compound, symmetry, system, method, remark, result
hexagonal LiO, P63/mmc, -1.5% biaxial strain in the (10-10) plane, HSE06, doubtful, direction-averaged hole mass mh (harmonic mean) 2.245 m_0
Li₂Ca₃Al, "P3̄m1, #164", -, r²SCAN, -, Vzz(Al) 0.32 ×10²¹ V/m²; electric field gradient asymmetry η at the aluminum nucleus 0.00; absolute value of eQV_zz/h at the aluminum nucleus 1.14 MHz; maximum aluminum nuclear quadrupole resonance (NQR) frequency 0.341 MHz
Ta₃Fe₈In, "P3m1, #156", -, r2SCAN + spin-orbit coupling, -, spin magnetization 1.15 T
LaPt₂Au₁₀, "Fmmm, #69", -, r²SCAN, -, L* value 79; redness (a*) 0.00; CIELAB yellow-blue coordinate b* 2; C* value in CIELAB color space 2